{"formula": "L12 TiPt₃", "sg": "No. 221", "xc": "the RPA on formation and cohesion (on r²SCAN's orbitals)", "remark": "from hcp Ti", "RPA-calculated E_form [eV per atom]": -0.883}
{"formula": "Rb₂SnTeS₅", "sg": "No. 36", "xc": "r²SCAN+rVV10", "ΔE_hull [meV atom⁻¹]": 34, "crystal binding energy relative to isolated atoms [eV per atom]": 3.29, "ρ [g/cm^3]": 3.66, "formation enthalpy with spin-orbit coupling [eV per atom]": -0.728}
{"formula": "Ba₂LaTeO₆", "sg": "No. 87", "xc": "r2SCAN", "electric field gradient Vzz at Ba [×10²¹ V/m²]": -10.3, "quadrupole asymmetry parameter for barium": 0.00, "modulus of the barium nuclear quadrupole coupling e²Qq/h [MHz]": 58.6, "highest pure quadrupole resonance frequency of barium [MHz]": 29.3, "electric field gradient Vzz at La [×10²¹ V/m²]": 0.36, "quadrupole asymmetry parameter for lanthanum": 0.00}
{"formula": "CaCuW₂O₈", "sg": "No. 2", "xc": "r2SCAN", "ΔE_hull [meV atom⁻¹]": 40, "crystal binding energy relative to isolated atoms [eV per atom]": 6.02, "ρ [g/cm^3]": 6.59, "formation enthalpy with spin-orbit coupling [eV per atom]": -2.288}
{"formula": "CaCo₂GeO₆", "sg": "No. 148", "case": "(21̄1̄3) facet, nonmagnetic calculation", "xc": "r²SCAN+rVV10", "specific surface energy [J m⁻²]": 1.6}
{"formula": "AgCd₂GaTe₄", "sg": "No. 121", "xc": "HSE06", "ΔHf [eV per atom]": -0.5}
{"formula": "FrScF4", "sg": "Cmcm", "xc": "r2SCAN", "mean atomic volume [Å³/atom]": 20}
{"formula": "Ba₃AgSbO₆", "sg": "No. 167", "xc": "r2SCAN", "Ag c-axis RMS displacement at 298 K [Å]": 0.077, "rms displacement of Ag perpendicular to c at 298 K [Å]": 0.167, "Ba c-axis RMS displacement at 298 K [Å]": 0.088, "rms displacement of Ba perpendicular to c at 298 K [Å]": 0.086, "Sb c-axis RMS displacement at 298 K [Å]": 0.064, "rms displacement of Sb perpendicular to c at 298 K [Å]": 0.067}